Computed values

According to OFR2, a substitutional Se impurity at the Bi site in IrAgBi2O8 (P2/m) (1 out of 4) has a density of electronic states g(E) within roughly 0.4 eV on either side of the Fermi level of 0.496 states/eV per atom.
At the QSGW level, KYHfTiO6 (F-43m) (using the KLaHfTiO6 cell parameters) shows a calculated electronic band gap of 4.81 eV.
At the DFT-r2SCAN level, α-SrSiO3 (C2/c) (-1.5% biaxial strain parallel to (010)) shows an E_strained − E_unstrained of 3.409 meV per atom and a mean in-plane normal stress in the tension-positive convention of -2.268 GPa.
At the r2SCAN+D3(BJ) level, PdCu2Li2 (R-3m) (using the PdCu2Zn2 cell parameters) shows a density of electronic states g(E) within roughly 0.2 eV on either side of the Fermi level of 0.247 states/eV per atom.
At the DFT-r2SCAN level, PtSiS (Pca21) (at 600 K) shows a κ_L of 16 W/mK, an isotope-pure lattice thermal conductivity (LTC) of 16 W/mK, a lattice thermal conductivity of a polycrystal with 100 nm grains of 8.3 W/mK, a phonon thermal diffusivity D_ph of 6.4 mm²/s, an isochoric heat capacity per unit volume of 2.43 MJ/(m³ K) and a heat-capacity-weighted anharmonic linewidth (% of frequency) of 0.55.
According to DFT-r2SCAN, crystalline Cr3Hf deposited on a-HfO2, interfacial oxygen 2 nm⁻² (remark: a learned potential made the glass) has a Φ_m,vac (separated metal slab) of 3.899 eV and a work of separation W_sep without relaxation of 3.687 J m⁻².
At the B3PW91 level, CuNiSbS3 (P212121) shows a calculated smallest valence-to-conduction band gap at the same k-point of 1.752 eV.
At the r2SCAN+U level, spinel MnFe2O4 (Fd-3m) shows a highest pure quadrupole resonance frequency of oxygen of 0.154 MHz.